GaMg₂O₆Sb (R3) was studied in DFT-r2SCAN, where its volume of the conventional unit cell (hexagonal axes, 30 atoms) equals 311.1 Å³ and its volume per atom equals 10.37 Å³. Within r²SCAN+rVV10, Pb27Sn8MoTe36 (Pmm2) is found to have a unit-cell volume of 2407 Å³ and a number of atoms in the cell of 72. ordered Pt₄Sn₀.₅Ge₀.₅ (C2/m) was studied in WC, where its unit cell volume equals 341.0 Å³, its number of atoms in the cell equals 20 and its volume per atom equals 17.05 Å³. Within MACE-MPA-0 (machine-learned potential), FePd₂PtNi₄ intermetallic (P4mm) is found to have a unit cell volume (8 atoms) of 103.3 Å³ and a volume per atom of 12.91 Å³. MoO3 (P212121) was studied in DFT-r2SCAN, where its conventional cell volume (Z = 4) equals 240.6 Å³. Sc2Ni2GaSi (C2/m) was studied in DFT-PBEsol, where its conventional cell volume equals 171.2 Å³, its number of formula units Z equals 2 and its volume per atom equals 14.27 Å³. Within PET-OMat-S (machine-learned potential), In2SbAs (I-42d) is found to have a volume of the unit cell of 527.0 Å³ and a number of formula units Z of 4. Pb2Al2O5 (Immm) was studied in MACE-MPA-0 (machine-learned potential), where its volume of the unit cell (Z = 2) equals 386.9 Å³.